- fcc Ti: PBE unit cell volume 69.40 Å³, number of atoms in the cell 4
- In2CuAu3 in P4mm: SevenNet-0 (machine-learned potential) unit cell volume (Z = 1) 112.1 Å³
- CoCu2Sr2O2S2 in I4/mmm: PBEsol unit cell volume 268.1 Å³, number of formula units Z 2
- MgZn2O3 in P-3m1: PBEsol unit cell volume 57.52 Å³, number of formula units Z 1
- Ni5Ti in C2/m: PBEsol unit cell volume 131.7 Å³, number of atoms in the cell 12, volume per atom 10.98 Å³
- MoHfCN in P3m1: PBEsol unit cell volume (4 atoms) 43.75 Å³
- AgHoSe2 in I-42d: r2SCAN unit cell volume 480.6 Å³, number of atoms in the cell 16
- NaO in Cmce: HSE06 unit cell volume 208.0 Å³, number of atoms in the cell 16, volume per atom 13.00 Å³
- CoNiB2 in I-4m2: PET-OMat-S (machine-learned potential) unit cell volume 126.8 Å³, number of formula units Z 4
- Ti2HfC in Cmmm: PBEsol unit cell volume 121.3 Å³, number of atoms in the cell 8
- In3GaP3As in Cm: HISS unit cell volume 391.0 Å³, number of formula units Z 2
- cubic TiO2 in Fm-3m: WC unit cell volume 109.8 Å³, number of formula units Z 4
- fcc Pt: AM05+SOC unit cell volume (4 atoms) 59.84 Å³
- CSi7 in I-42m: SevenNet-0 (machine-learned potential) unit cell volume (16 atoms) 279.7 Å³
- CoIrLaO6 in P312: PBEsol unit cell volume 112.5 Å³, number of atoms in the cell 9, volume per atom 12.51 Å³
- Ta2O5 in Pbam: r2SCAN unit cell volume (14 atoms) 242.2 Å³